DFT results

r²SCAN+rVV10 predicts that monoclinic CeSr₂LiSe₄ (space group #10) has a nearest neighbours (Li–Se) of 2.93 Å, a nearest neighbours (Ce–Se) of 2.94 Å and a nearest neighbours (Sr–Se) of 3.08 Å. r²SCAN gives SrCa(CO$_{3}$)$_{2}$ (space group Pmc2$_{1}$) a nearest neighbours (C–O) of 1.26 Å, a nearest neighbours (Ca–O) of 2.37 Å and a nearest neighbours (Sr–O) of 2.56 Å.